## monolayer WSe2 supported on graphite
r²SCAN+rVV10 results
unrelaxed work of adhesion: 0.333 J/m²
interlayer distance: 3.54 angstrom
work function Φ of the contact: 4.30 eV
vacuum level (VL) shift due to the added sheet: 0.207 eV

## monolayer h-BN supported on AuIn2 (111)
r²SCAN+rVV10 results
unrelaxed work of adhesion: 0.270 J/m²
interlayer distance: 3.368 angstrom
work function Φ of the contact: 4.227 eV
vacuum level (VL) shift due to the added sheet: -0.523 eV

## monolayer HfSe2 supported on TaN (100)
r²SCAN+rVV10 results
unrelaxed work of adhesion: 1.47 J/m²
interlayer distance: 2.69 angstrom
work function Φ of the contact: 3.13 eV
vacuum level (VL) shift due to the added sheet: 1.64 eV